Simulation summary

crystal & space group & theory & compression modulus [GPa] \\
\hline
PuGe2 & I4_1/amd, tetragonal & DFT (r2SCAN) & 67 \\
KLa12BiSn2O24 & R3, rhombohedral & DFT (r2SCAN) & 101 \\
Sr2FeTi2N5 & Immm, orthorhombic & DFT (r2SCAN) & 160 \\
ammineite (Cu(NH3)2Cl2) & - & r2SCAN+rVV10 & 25 \\
Pd5Ni & P4/mmm, tetragonal & DFT-PBEsol & 204 \\
Tb3Si2O6Cl5 & C2/m, monoclinic & DFT (r2SCAN) & 59 \\
La3Mg2Pt3In & Amm2, orthorhombic & DFT (r2SCAN) & 81 \\
Heusler Ni2HfAl & - & DFT (r2SCAN) & 174 \\
MgIrSb & F-43m, cubic & DFT (r2SCAN) & 122 \\
Sr5Ca2 & C2/c, monoclinic & DFT (r2SCAN) & 13 \\
CaCoTi(AsO4)3 & R3c & r2SCAN+U & 118 \\
BaPt2Si2 & C2/c, monoclinic & DFT (r2SCAN) & 112 \\
CdSb2O6 & P-31m, trigonal & r2SCAN+rVV10 & 135 \\
Mg3AuAg2 & P4/mmm, tetragonal & DFT-PBEsol & 79 \\
SrMgInSn2 & I-4m2 & DFT (r2SCAN) & 42 \\
Sc8GeSe4S3 & R-3m, rhombohedral & DFT (r2SCAN) & 91 \\
Y5Ir2 & C2/c & DFT (r2SCAN) & 71 \\
ScHfCo2 & P4/mmm & DFT (r2SCAN) & 128 \\
Er5In2Sb2 & Cmce & r2SCAN+rVV10 & 70 \\
Sc7SiS5 & Cmcm, orthorhombic & DFT (r2SCAN) & 100 \\
Nb2NiAl3 & P6_3/mmc, hexagonal & DFT-PBEsol & 168 \\
ScZrTi2Bi2 & I4mm, tetragonal & hybrid DFT (HSE06) & 103 \\
Al2W3(PO4)2S6 & P321 & r2SCAN+rVV10 & 61 \\
YCoSb2 & P4/nmm, tetragonal & DFT (r2SCAN) & 78 \\